DFT-r2SCAN gives tetragonal Bi2Mn3O2Sr2 (I4/mmm) (magnetic moments reversed on every other (100) plane) (remark: doubtful: it includes the strain energy of another functional's geometry) a total energy relative to the ferromagnetically initialized calculation of -436.6 meV per Mn atom.